orthorhombic CuSbSe (#31) / r2SCAN+DMFT at 600 K with a fixed double counting / proportion of states on the magnetic ions at the poorer edge of the DMFT band gap, defined as 0 if the gap is absent or set by a broad band: 0.00 %
MgTi2Se4 (Fd-3m), j: 0.3, double counting: fixed, bands: pbesol, kelvin: 600 / PBEsol+DMFT at 600 K with J = 0.3 eV and a fixed double counting / proportion of states on the magnetic ions at the poorer edge of the DMFT band gap, defined as 0 if the gap is absent or set by a broad band: 0.00 %
monoclinic MnV5N3 (#8), double counting: following, bands: pbesol, kelvin: 600 / PBEsol+DMFT at 600 K / proportion of states on the magnetic ions at the poorer edge of the DMFT band gap, defined as 0 if the gap is absent or set by a broad band: 0.00 %
cubic Nb3CrFe2C (#227), double counting: fixed, bands: pbesol, kelvin: 600 / PBEsol+DMFT at 600 K with a fixed double counting / proportion of states on the magnetic ions at the poorer edge of the DMFT band gap, defined as 0 if the gap is absent or set by a broad band: 0.00 %
ThFe4B (P6/mmm), double counting: fixed, kelvin: 600 / r2SCAN+DMFT at 600 K with a fixed double counting / proportion of states on the magnetic ions at the poorer edge of the DMFT band gap, defined as 0 if the gap is absent or set by a broad band: 0.00 %
hexagonal MnRu3 (#194) / r2SCAN+DMFT at 600 K with a fixed double counting / proportion of states on the magnetic ions at the poorer edge of the DMFT band gap, defined as 0 if the gap is absent or set by a broad band: 0.00 % / mean long-time local moment on manganese in dynamical mean-field theory: 0.75 Bohr magnetons
orthorhombic CrRh5 (#65) / PBEsol+DMFT at 600 K with a fixed double counting / proportion of states on the magnetic ions at the poorer edge of the DMFT band gap, defined as 0 if the gap is absent or set by a broad band: 0.00 % / mean long-time local moment on chromium in dynamical mean-field theory: 1.43 Bohr magnetons
monoclinic Sc4TiN5 (#12) / PBEsol+DMFT at 600 K / proportion of states on the magnetic ions at the poorer edge of the DMFT band gap, defined as 0 if the gap is absent or set by a broad band: 0.00 %
MnAl2 (I4/mmm), double counting: fixed, bands: pbesol, kelvin: 600 / PBEsol+DMFT at 600 K with a fixed double counting / proportion of states on the magnetic ions at the poorer edge of the DMFT band gap, defined as 0 if the gap is absent or set by a broad band: 0.00 %
Mg2NiRh5B2 (P4/mbm), double counting: fixed, bands: r2scan, kelvin: 600 / r2SCAN+DMFT at 600 K with a fixed double counting / proportion of states on the magnetic ions at the poorer edge of the DMFT band gap, defined as 0 if the gap is absent or set by a broad band: 0.00 %
orthorhombic ThCrB4 (#55) / r2SCAN+DMFT at 600 K with a fixed double counting / proportion of states on the magnetic ions at the poorer edge of the DMFT band gap, defined as 0 if the gap is absent or set by a broad band: 0.00 % / mean long-time local moment on chromium in dynamical mean-field theory: 0.55 Bohr magnetons
tetragonal KSr5Ti4V2N12 (#99), double counting: fixed, bands: r2scan, kelvin: 600 / r2SCAN+DMFT at 600 K with a fixed double counting / proportion of states on the magnetic ions at the poorer edge of the DMFT band gap, defined as 0 if the gap is absent or set by a broad band: 0.00 %
Ti4ZnN2 (Cmcm) / PBEsol+DMFT at 600 K with a fixed double counting / proportion of states on the magnetic ions at the poorer edge of the DMFT band gap, defined as 0 if the gap is absent or set by a broad band: 0.00 %
tetragonal Ba3Fe2Sc2As2O5 (#139), double counting: following, bands: pbesol, kelvin: 600 / PBEsol+DMFT at 600 K / proportion of states on the magnetic ions at the poorer edge of the DMFT band gap, defined as 0 if the gap is absent or set by a broad band: 0.00 %
rhombohedral CrAl3C3 (#160), j: 0.35, double counting: fixed, bands: r2scan, kelvin: 600 / r2SCAN+DMFT at 600 K with J = 0.35 eV and a fixed double counting / proportion of states on the magnetic ions at the poorer edge of the DMFT band gap, defined as 0 if the gap is absent or set by a broad band: 0.00 %
rhombohedral Hf2TaMoMn5 (#166), double counting: fixed, bands: r2scan, kelvin: 600 / r2SCAN+DMFT at 600 K with a fixed double counting / proportion of states on the magnetic ions at the poorer edge of the DMFT band gap, defined as 0 if the gap is absent or set by a broad band: 0.00 %